Computed values

r²SCAN+rVV10 predicts that ZnRb2Cs2As2 (space group R-3m) has a first moment of the normalized cesium partial phonon density of states of 52 cm⁻¹, a first moment of the normalized rubidium partial phonon density of states of 61 cm⁻¹, a first moment of the normalized zinc partial phonon density of states of 143 cm⁻¹ and a first moment of the normalized arsenic partial phonon density of states of 112 cm⁻¹. r²SCAN+U predicts that Ba3CuRu2O9 (space group C2/m) has an average Bader charge of Ba of 1.60 e, an average Bader charge of Cu of 1.30 e, an average Bader charge of Ru of 2.06 e and an average Bader charge of O of -1.14 e. r²SCAN gives InLa (space group Cmcm) a main component V_zz of the EFG tensor at La of -11.0 ×10²¹ V/m², an EFG asymmetry parameter η at the La site of 0.48, a magnitude of the La quadrupole coupling constant of 55.0 MHz and a position of the highest-frequency peak in the lanthanum NQR spectrum of 11.5 MHz. r²SCAN shifted to the HSE06 gap gives NpCeRb2O6 (space group Fm-3m) an energy at which direct absorption first reaches 10 per micrometre of 4.32 eV, an absorption coefficient at 589 nm from direct transitions of 0.00 per μm and an ideal solar cell efficiency η (thickness L = 0.5 μm, direct absorption) of 0.0 %. GGA-PBEsol predicts that a Ti_Ta center (site 1 of 4) in MoNb2Ta5C8 (space group C2/m) (sublattice concentration 1/10) has a substitutional energy of -0.85 eV. HSE gives AgPuCl4 (space group C2/m) a computed direct band gap of 3.26 eV. r²SCAN+rVV10 gives BaSrZnS3 (space group Pnma) a magnitude of the Sr quadrupole coupling constant of 16.4 MHz, a position of the highest-frequency peak in the strontium NQR spectrum of 2.64 MHz, a main component V_zz of the EFG tensor at Zn of -1.99 ×10²¹ V/m², an EFG asymmetry parameter η at the Zn site of 0.17, a magnitude of the Zn quadrupole coupling constant of 5.87 MHz and a position of the highest-frequency peak in the zinc NQR spectrum of 1.75 MHz. r²SCAN gives InGaO3 (space group R-3) (at 600 K) a κ_ph of 5.4 W/m·K, a κ_L (isotopically pure) of 5.4 W/m·K, a lattice thermal conductivity of a polycrystal with 100 nm grains of 3.8 W/m·K, a lattice thermal diffusivity of 1.6 mm²/s, an isochoric heat capacity per unit volume of 3.47 MJ/(m³ K) and an anharmonic phonon linewidth as a percentage of phonon frequency (weighted by heat capacity) of 4.7. r²SCAN gives NiMgGe2 (space group P4/nmm) a 3d-projected local density of states at the Fermi level per eV per nickel atom of 0.41, a 4s-projected local density of states at the Fermi level per eV per germanium atom of 0.046 and a 4p-projected local density of states at the Fermi level per eV per germanium atom of 0.30. r²SCAN+rVV10 gives AuRb2I5 (space group I4mm) an energy spacing of the two uppermost valence bands of 0.19 eV. DFT-LDA gives rock-salt PbSe a computed gap between the highest occupied and lowest unoccupied levels of 0.183 eV and a computed max. energy gap near E_F of 0.223 eV. In experiments on it, the band gap is 0.27 eV (approximate). HSE predicts that C14H18BrF2NO3 (space group P21) has a computed band gap of 5.30 eV.